monoclinic PdSb2S4 (P21/c, No. 14) by HSE06 + SOC -> intrinsic S at 900 K 148 μV/K